intermetallic Mg2PdAl in F-43m, #216 by vdW-DF -> unit cell volume 282.7 Å³, number of formula units Z 4
SnAgGe2Te4 in P2/m, #10 by SevenNet-l3i5 (machine-learned potential) -> unit cell volume 223.9 Å³, number of formula units Z 1
Ti2AsTe2 in P-3m1, #164 by r2SCAN+D4 -> unit cell volume 117.6 Å³, number of formula units Z 1, volume per atom 23.52 Å³
germanium ditelluride (GeTe2) in Fdd2, #43 by r2SCAN+rVV10 -> unit cell volume 2627 Å³, number of formula units Z 24
Zn3Cd2S2Te3 in Cm, #8 by Stillinger-Weber (force field) -> unit cell volume 534.8 Å³, number of formula units Z 2
Re6OsPt in P-6m2 by PBEsol -> unit cell volume 115.4 Å³, number of formula units Z 1
Li2AuCl3 (lithium gold chloride) in P-3m1, #164 by PBEsol -> unit cell volume (6 atoms) 106.9 Å³, volume per atom 17.82 Å³
bcc molybdenum by optB86b-vdW -> unit cell volume (2 atoms) 31.14 Å³
HfTa3N6 in P21/m by r2SCAN -> unit cell volume (Z = 2) 217.6 Å³
intermetallic Be5Pd in F-43m, #216 by r2SCAN -> unit cell volume (Z = 4) 215.5 Å³
Mg3Zr4In13 in P4/m by r2SCAN -> unit cell volume 444.4 Å³, number of formula units Z 1
Ga2In2NAs3 in P3m1, #156 by PET-OMat-S (machine-learned potential) -> unit cell volume (Z = 1) 188.8 Å³, volume per atom 23.60 Å³
Pt2NiAgAl6 in P3m1 by EAM (force field) -> unit cell volume (Z = 1) 168.3 Å³, volume per atom 16.83 Å³
Mg2O5S in I41/amd, #141 by r2SCAN+U+rVV10 -> unit cell volume (32 atoms) 352.3 Å³
NpSi3 in P4/mmm by r2SCAN -> unit cell volume 65.65 Å³, number of formula units Z 1
beryllium (Be) in P63/mmc, #194 by r2SCAN, at 300 K with vibrations -> unit cell volume (2 atoms) 16.16 Å³